ZrNbNi12Sb2 (I4/mmm, no. 139) / PET-OMat-S (machine-learned potential) / cell volume V: 411.1 Å³ / number of formula units Z: 2
Si31C33 (P-43m, no. 215) / HSEsol / cell volume: 641.3 Å³ / number of formula units Z: 1
Hg2GePbP4 (I-4, no. 82) / rSCAN / volume of the unit cell: 396.9 Å³ / number of atoms in the cell: 16
LaYMn2Ru2P4 (C222, no. 21) / DFT-PBEsol / unit-cell volume: 306.2 Å³ / number of formula units Z: 2